First-principles data

## Hf2 Ni3 Zn2 (No. 166)
DFT (r2SCAN) results
shortest Ni–Zn distance: 2.37 Å
shortest Hf–Ni distance: 2.54 Å

## Ba3 Cu1 O9 Sb2 (No. 12)
r2SCAN+U results
shortest Sb–O distance: 1.94 Å
shortest Cu–O distance: 1.98 Å
shortest Ba–O distance: 2.82 Å

## Au2 Ba1 Mg3 (No. 191)
DFT (r2SCAN) results
shortest Mg–Au distance: 2.84 Å
shortest Ba–Au distance: 3.46 Å

## Cu3MgV4O14 (P1)
DFT (r2SCAN) results
shortest V–O distance: 1.64 Å
shortest Cu–O distance: 1.89 Å
shortest Mg–O distance: 1.99 Å

## Ir3 Ni3 Ru1 (No. 176)
DFT (r2SCAN) results
shortest Ni–Ir distance: 2.53 Å
shortest Ru–Ir distance: 2.61 Å

## Ga6 Ni4 Y1 (No. 187)
DFT (r2SCAN) results
shortest Ni–Ga distance: 2.39 Å
shortest Y–Ga distance: 3.05 Å

## YSc5Al6 (Immm)
DFT (r2SCAN) results
shortest Sc–Al distance: 2.88 Å
shortest Y–Al distance: 3.03 Å

## K3 S4 U1 (No. 13)
r2SCAN+rVV10 results
shortest U–S distance: 2.55 Å
shortest K–S distance: 3.04 Å

## Cu7 Mg1 (No. 225)
DFT (r2SCAN) results
first-neighbor distance r(Cu–Cu): 2.58 Å
shortest Mg–Cu distance: 2.58 Å

## Cr1 In3 Mg2 S8 (No. 166)
DFT (r2SCAN) results
shortest Mg–S distance: 2.43 Å
shortest Cr–S distance: 2.47 Å
shortest In–S distance: 2.59 Å

## Au5 La4 Pt3 (No. 6)
DFT (r2SCAN) results
first-neighbor distance r(Au–Au): 2.84 Å
shortest Pt–Au distance: 2.85 Å
shortest La–Pt distance: 3.01 Å

## alpha-PdBi2 (No. 12)
DFT (r2SCAN) results
shortest Pd–Bi distance: 2.86 Å